Calculated properties

formula & space group & method & result \\
\hline
nickel & - & EAM (force field) & unit cell volume (4 atoms) 43.61 Å³ \\
Cd$_2$MgS$_2$Se & No. 156 & DFT-PBEsol & cell volume V (Z = 1) 150.2 Å³ \\
intermetallic PtAu$_4$Ag$_4$ & No. 139 & DFT-r2SCAN & volume of the unit cell 308.5 Å³; number of atoms in the cell 18 \\
tetragonal potassium hexabromostannate & No. 128 & PET-MAD-S 1.6 (machine-learned potential) & cell volume (18 atoms) 594.0 Å³ \\